Calculated properties

| crystal | symmetry | method | result |
|---|---|---|---|
| orthorhombic BiPtSe | Pmn2$_{1}$, orthorhombic | PET-MAD-S 1.6 (machine-learned potential) | unit cell volume 144.3 Å³; number of formula units Z 2 |
| HfTiO4 | Pmn21 | DFT-PBEsol | unit cell volume (12 atoms) 222.3 Å³; volume per atom 18.53 Å³ |
| hexagonal Ni$_{20}$Sm$_{6}$As$_{13}$ | P$\bar{6}$, hexagonal | r²SCAN+rVV10 | unit cell volume 572.9 Å³; number of atoms in the cell 39 |
| cubic Sn$_{3}$Ce | Pm$\bar{3}$m, cubic | DFT (r2SCAN) | unit cell volume 106.3 Å³; number of atoms in the cell 4 |